Simulation summary

formula; space group; theory; result
CsBiZn2Cl8; R-3; r2SCAN+rVV10; calculated least direct gap with spin-orbit coupling 2.73 eV
ZnV2O4; I41/a; r2SCAN+U; "highest mode slope 5.0 cm-1/GPa; highest mode Gruneisen parameter 1.40; least Gruneisen parameter of modes from 50 cm-1 -0.2; bulk modulus 188 GPa"